First-principles data

Crystal  Symmetry  System  Functional  Remark  Result  expt.
Er2Au2In  P4/mbm  -  r²SCAN  -  states at the Fermi level 0.55 per eV per atom  -
Ga2O3  Ia-3  temperature: 300  r²SCAN  -  lattice thermal conductivity along c at 300 K by the Boltzmann equation in r2SCAN 9.11 W/(m K); rise in the lattice thermal conductivity in r2SCAN at 300 K with one isotope of each element 0.9 %  Ga2O3 (β, C2/m): thermal conductivity = 21 W/(m K)
HfTi3CN2  Imm2  -  PBEsol  without LO-TO splitting  top optical phonon 696 cm⁻¹  -
TaCu5  P4/mmm  -  WC  -  energy of formation 0.06 eV per atom  -
NiSi2  Fm-3m  dilute Ti solute  r²SCAN  it replaces Si; with a chemical potential of -0.1 eV for the replaced atom  heat of solution from its element -0.77 eV  -
anosovite-type tantalum(V) nitride  -  n-type conduction  PBEsol on HSE06 bands  Along at least one direction, the mobility isn't converged; The power factor isn't converged with the carriers' mesh of wavevectors  effective density of states at 300 K 1.8 ×10¹⁹ per cm³; modelled Seebeck coefficient at 1e18 per cm3 at 300 K -420 μV/K; electronic permittivity 8.90; static permittivity 45.0; highest phonon energy 119 meV  -
cubic AlAs(100)/B3 BeTe(100) interface, lattice match 2  -  -  HSE06  -  valence offset (film less substrate) -0.68 eV  -
Nb3Hg  Pm-3n  -  PBEsol  -  density 11.12 g/cm³; mean distance to the nearest neighbour 2.693 Å; lattice constant a 5.231 Å; mean distance from the Nb site to its 14 nearest neighbours 3.039 Å  -